First-principles data

[r2SCAN+rVV10] Ca2RhIn [Cm]: width of hyperbolic range = 0.00 eV, mean interband ε2 from 800 to 2500 nm = 23
[DFT-PBEsol] Hf2Si [I4/mcm], (101) surface plane: surface energy = 2.39 J/m²
[DFT-HSE06] AgCoF3 [R-3c], (11-20) surface plane, top layer 2 F, then F, from the bulk band edges: surface electron affinity = 4.00 eV
[DFT-HSE06] V3AlN [Cmcm]: energy of formation = -0.72 eV per atom
[DFT-r2SCAN] Sm3TaO7 [C2221]: elastic constant (C44) = 106 GPa, elastic constant (C55) = 87.2 GPa, elastic constant (C66) = 76.1 GPa
[DFT-r2SCAN] Na6ZnS4 [P6_3mc]: mean electron mass = 0.31 electron masses
[r2SCAN+rVV10 with HSE06 band edges] P-4m2 InGaP2(100) [zincblende (110)] on I-42d ZnSiAs2(110) (remark: not checked against measurements): valence offset (film less substrate) = -0.23 eV, conduction offset (film less substrate) = -0.14 eV
[r2SCAN + SOC] Sn2SiF8 [C2/m], electrons as charge carriers: highest power factor over relaxation time (300 K) = 19 ×10¹⁰ W/(m K² s), highest power factor over relaxation time (600 K) = 32 ×10¹⁰ W/(m K² s), highest power factor over relaxation time (900 K) = 40 ×10¹⁰ W/(m K² s)
[r2SCAN+rVV10 with HSE06 band edges] MgCdSe2 [R3m], N(Se) defect, 3a site, fractional coordinates 0, 0, 0.37, growth limit where the defect forms most readily (remark: further charges may be stable): formation energy with Fermi level at valence band top (charge +3) = 3.31 eV, formation energy with Fermi level at valence band top (charge +2) = 3.31 eV, formation energy with Fermi level at valence band top (charge +1) = 3.29 eV, formation energy with Fermi level at valence band top (charge 0) = 3.12 eV, formation energy with Fermi level at valence band top (charge -1) = 3.51 eV
[DFT-r2SCAN] Yb2CdGe2 [P4/mbm]: calculated band gap = 0.00 eV
[DFT-r2SCAN] FeSi [Pm-3m]: mean Bader basin volume (Fe) = 10.8 Å³, mean Bader basin volume (Si) = 9.5 Å³
[DFT-r2SCAN] GdAg4Cd [F-43m], (110) surface: surface energy = 1.06 J/m²
[r2SCAN+rVV10 shifted to the HSE06 gap] GaTa4Te6Se2 [Imm2]: refractive index at 589 nm (along a) = 3.49, refractive index at 589 nm (along b) = 3.00, refractive index at 589 nm (along c) = 3.60
[DFT-r2SCAN] La2Co3 [Immm]: electrons per atom (filled shells, La 5d) = 2.5, band centre from the Fermi level (filled shells, La 5d) = -2.03 eV, electrons per atom (filled shells, La 4f) = 0.2, band centre from the Fermi level (filled shells, La 4f) = -1.52 eV, electrons per atom (filled shells, Co 3d) = 7.7, band centre from the Fermi level (filled shells, Co 3d) = -2.30 eV
[DFT-r2SCAN] LaCuZn [Pnma]: nearest neighbours (Cu–Zn) = 2.62 Å, nearest neighbours (La–Cu) = 3.00 Å
[DFT-r2SCAN] Ti3IrS6 [R-3]: field gradient Vzz (S) = 7.52 ×10²¹ V/m², field gradient's asymmetry (S) = 0.25, quadrupole coupling size (S) = 12.6 MHz, highest NQR line (S) = 6.37 MHz
[r2SCAN, harmonic] CaAs2O6 [P-31m]: lowest optical phonon at Γ (negative if imaginary) by r2SCAN = 193 cm⁻¹, highest phonon at Γ without the LO shift by r2SCAN = 758 cm⁻¹, lowest phonon among the waves that double the cell (negative if imaginary) by r2SCAN = 79 cm⁻¹, most imaginary phonon (negative, or 0 if there is none) by r2SCAN = 0 cm⁻¹, top of the phonon spectrum by r2SCAN = 786 cm⁻¹, mean phonon frequency by r2SCAN = 436 cm⁻¹
[r2SCAN+rVV10] Sn3IrS8 [C2/m], 600 K: median speed (heat carriers along the worst direction) = 1.1 km/s, median lifetime (heat carriers along the worst direction) = 39 ps
[HSE06 + SOC] Li2In2GeS6 [Cc], electrons: Seebeck coefficient at 300 K (doping 1e+18 per cm³) = -387 μV/K, Seebeck coefficient at 300 K (doping 1e+19 per cm³) = -198 μV/K, Seebeck coefficient at 300 K (doping 1e+20 per cm³) = -63 μV/K
[r2SCAN+D3(BJ)] NbI5 [P-1]: mean electron mass = 1.59 electron masses
[DFT-r2SCAN] SrCdIn [C2/m]: mean distance from the Cd site to its 4 nearest neighbours = 3.005 Å
[DFT-r2SCAN] Sr2OsO3 [Immm]: density = 7.55 g/cm³, energy above competing phases = 217 meV/atom, cohesive energy = 5.48 eV/atom, states at Fermi level = 0.10 per eV per atom
[G0W0's levels and their symmetry (from r2SCAN, with HSE06's spin-orbit coupling)] LiAl2NbN4 [P2/m], start: r²SCAN: margin of the class by G0W0 = 0.10 eV, inversion energy by G0W0 (negative if inverted) = 0.10 eV
[DFT-r2SCAN] double perovskite Sr2EuRuO6: rms displacement along one axis at 298 K (Sr) = 0.090 Å, rms displacement along one axis at 298 K (Eu) = 0.066 Å, rms displacement along one axis at 298 K (Ru) = 0.057 Å, rms displacement along one axis at 298 K (O) = 0.093 Å